formula & symmetry & method & result \\
\hline
tetragonal yttrium zirconium iridium germanide (Y$_2$ZrIr$_4$Ge$_3$) & P$\bar{4}$m2, #115 & r2SCAN & mean Bader basin volume (Y) 15.2 Å³; mean Bader basin volume (Zr) 13.8 Å³; mean Bader basin volume (Ir) 23.5 Å³; mean Bader basin volume (Ge) 15.7 Å³ \\
triclinic La$_2$Ru$_2$Ga$_3$ intermetallic & P$\bar{1}$, #2 & r2SCAN & mean Bader basin volume (La) 22.5 Å³; mean Bader basin volume (Ru) 21.8 Å³; mean Bader basin volume (Ga) 18.1 Å³ \\